{"formula": "RhZn3Sb3", "sg": "P63/mmc", "xc": "r2SCAN+rVV10", "net magnetic moment [μB/atom]": 0.0}
{"formula": "cubic ScIn7Al24P32", "sg": "P-43m", "xc": "r2SCANh", "calculated band gap [eV]": 2.5}
{"formula": "trigonal Y3Cu2Zn", "sg": "P-3m1", "xc": "r2SCAN", "wavelength (dip in reflectance) [nm]": 430, "reflectance (dip in reflectance) [%]": 35}
{"formula": "tetragonal WFeCo2", "sg": "P4/mmm", "xc": "r2SCAN", "shear modulus [GPa]": 122, "Young's modulus [GPa]": 318, "Poisson ratio": 0.30, "density [g/cm³]": 12.8, "hydrostatic bulk modulus [GPa]": 262, "universal anisotropy index": 2.4}
{"formula": "orthorhombic Rb3PS4", "sg": "Pnma", "xc": "r2SCAN+rVV10", "distance to the next valence band [eV]": 0.00}
{"formula": "tetragonal Ti2FeRh9", "sg": "P4/mmm", "xc": "r2SCAN", "net magnetic moment [μB/atom]": 0.3}
{"formula": "rhombohedral LaCuPI", "sg": "R-3m", "xc": "r2SCAN + spin-orbit coupling", "valence spin splitting [meV]": 0.00, "valence spin splitting coefficient α [eV Å]": 0.00, "conduction spin splitting [meV]": 0.00, "conduction spin splitting coefficient α [eV Å]": 0.00}
{"formula": "bcc Li(110)/rhombohedral B(10-11)", "xc": "r2SCAN+rVV10", "shortest distance across [Å]": 2.09}
{"formula": "hexagonal Ti5P3", "sg": "P6_3/mcm", "xc": "r2SCAN", "Curie Weiss temperature [K]": 70}
{"formula": "hexagonal CaMgAu4", "sg": "P6/mmm", "xc": "r2SCAN", "mean Bader basin volume (Ca) [Å³]": 13.7, "mean Bader basin volume (Mg) [Å³]": 6.7, "mean Bader basin volume (Au) [Å³]": 26.0}
{"formula": "orthorhombic Sc2Ge", "sg": "Pnma", "xc": "r2SCAN+rVV10", "volume [Å³/atom]": 20}
{"formula": "monoclinic VO(SeO3)", "sg": "P2_1/c", "case": "temp. 300 K", "xc": "r2SCAN+U", "median free path (heat carriers) [nm]": 18, "median speed (heat carriers) [km/s]": 3.2, "median lifetime (heat carriers) [ps]": 5.6}
{"formula": "IrIn5", "sg": "I4/mcm", "case": "(100) surface, 7.1 Å film", "xc": "r2SCAN", "mean distance to the nearest neighbour [Å]": 2.730, "distance between the film's outermost nuclei [Å]": 6.298, "shortest distance between two atoms [Å]": 2.689}
{"formula": "ScZr2SnC", "sg": "P4/mmm", "xc": "r2SCAN", "interband ε2 (0.5 eV)": 20, "interband ε2 (0.75 eV)": 21, "interband ε2 (1 eV)": 20, "interband ε2 (1.25 eV)": 18, "interband ε2 (1.5 eV)": 18, "interband ε2 (2 eV)": 20}
{"formula": "ZnTa2O6", "sg": "Imm2", "case": "holes", "xc": "r2SCAN + spin-orbit coupling", "highest power factor over relaxation time (300 K) [×10¹⁰ W/(m K² s)]": 12, "highest power factor over relaxation time (600 K) [×10¹⁰ W/(m K² s)]": 28, "highest power factor over relaxation time (900 K) [×10¹⁰ W/(m K² s)]": 44}
{"formula": "Rb3HoY2Te6", "sg": "C2/m", "xc": "r2SCAN+rVV10", "distance to the next valence band [eV]": 0.00}
{"formula": "quadruple perovskite EuCu3Mn4O12", "xc": "r2SCAN+U", "permittivity at 633 nm (ε1)": 6.6, "permittivity at 633 nm (ε2)": 3.9}
{"formula": "monoclinic SrCaGaGeN", "sg": "P2_1/m", "xc": "HSE06 + spin-orbit coupling", "undoped conductivity over relaxation time (best conducting, 300 K) [×10¹⁸ per Ω m s]": 0.00074, "undoped conductivity over relaxation time (best conducting, 600 K) [×10¹⁸ per Ω m s]": 0.23, "undoped conductivity over relaxation time (best conducting, 900 K) [×10¹⁸ per Ω m s]": 2.0, "undoped conductivity over relaxation time (second, 300 K) [×10¹⁸ per Ω m s]": 0.00013, "undoped conductivity over relaxation time (second, 600 K) [×10¹⁸ per Ω m s]": 0.038, "undoped conductivity over relaxation time (second, 900 K) [×10¹⁸ per Ω m s]": 0.30}
{"formula": "monoclinic Mg2V3S5", "sg": "C2/c", "case": "u: 5.2, double counting: following, bands: pbesol, kelvin: 600", "xc": "PBEsol+DMFT at 600 K with U = 5.2 eV, paramagnetic", "paramagnet's gap by DMFT [eV]": 1.5, "paramagnet's largest lasting local moment along one axis by DMFT [μB]": 2.92, "largest instantaneous local moment along one axis by DMFT [μB]": 3.05}
{"formula": "monoclinic Hf2TiGeO8", "sg": "P2/m", "case": "Nb on the Hf site, 1/4 substitution", "xc": "HSE06", "remark": "doubtful: the run may have ended in a false, metastable or unconverged electronic or spin state", "calculated widest gap near the Fermi level [eV]": 3.101, "calculated gap between filled and empty levels [eV]": 0.000, "net spin moment of the cell [μB]": 0.000, "largest spin moment on one atom [μB]": 0.011}
{"formula": "rhombohedral Cu2SnCl6", "sg": "R3", "case": "biaxial ε_∥ = -3%, (0001) plane", "xc": "HSE06+D3(BJ)", "volume [Å³/atom]": 22}
{"formula": "orthorhombic CaRhPtAl5", "sg": "Imm2", "xc": "r2SCAN", "states at the Fermi level per eV per atom of its element (Ca 3d)": 0.30, "states at the Fermi level per eV per atom of its element (Rh 4d)": 0.43, "states at the Fermi level per eV per atom of its element (Pt 5d)": 0.21, "states at the Fermi level per eV per atom of its element (Al 3p)": 0.37}
{"formula": "rhombohedral CrTa2Se2S4", "sg": "R3m", "xc": "r2SCAN+rVV10", "field gradient Vzz (Cr) [×10²¹ V/m²]": -4.43, "field gradient's asymmetry (Cr)": 0.71, "quadrupole coupling size (Cr) [MHz]": 16.1, "highest NQR line (Cr) [MHz]": 8.68}
{"formula": "rhombohedral LaPd4Al3", "sg": "R-3m", "xc": "LDA", "density of states within about 0.2 eV of the Fermi level [states/eV per atom]": 0.514}
{"formula": "orthorhombic As2O5", "case": "interstitial As", "xc": "HSE06", "remark": "further charges may be stable", "transition level above valence band (+3/+2) [eV]": 2.36, "transition level below conduction band (+3/+2) [eV]": 1.41, "transition level above valence band (+2/+1) [eV]": 2.68, "transition level below conduction band (+2/+1) [eV]": 1.09, "transition level above valence band (+1/0) [eV]": 3.70, "transition level below conduction band (+1/0) [eV]": 0.07}
{"formula": "Ag2PbS2Te", "sg": "Imm2", "xc": "PBEsol", "volume [Å³/atom]": 27}
{"formula": "tetragonal Rb2TlZrOF5", "sg": "I4mm", "xc": "r2SCAN shifted to the HSE06 gap", "refractive index at 589 nm (across c)": 1.60, "refractive index at 589 nm (along c)": 1.72}
{"formula": "tetragonal Sr2Au3ZnAl4", "sg": "P-4m2", "xc": "r2SCAN", "permittivity at 633 nm (ε1)": -10, "permittivity at 633 nm (ε2)": 16}
{"formula": "Rb2AgPuCl6", "sg": "I4/m", "xc": "r2SCAN+U", "field gradient Vzz (Rb) [×10²¹ V/m²]": -2.80, "field gradient's asymmetry (Rb)": 0.00, "quadrupole coupling size (Rb) [MHz]": 9.04, "highest NQR line (Rb) [MHz]": 4.52, "field gradient Vzz (Ag) [×10²¹ V/m²]": 1.59, "field gradient's asymmetry (Ag)": 0.00}
{"formula": "cubic LaV2Al20", "sg": "Fd-3m", "case": "(110) surface, outermost layer 5 Al, subsurface 2 Al and, on the other side, outermost layer LaVAl5, subsurface 5 Al", "xc": "r2SCAN", "mean surface energy [J/m²]": 1.30, "mean tensile surface stress averaged over directions [N/m]": 1.5}
{"formula": "cubic TiPdCuIn", "sg": "F-43m", "xc": "MACE-MPA-0 (machine-learned potential)", "formation energy [eV/atom]": -0.4}
{"formula": "Cd3ZnTe3S", "sg": "Pmm2", "case": "+2% uniaxial strain along [001]", "xc": "PBEsol", "energy relative to the unstrained cell [meV/atom]": 1.039, "uniaxial stress, positive in tension [GPa]": 0.574}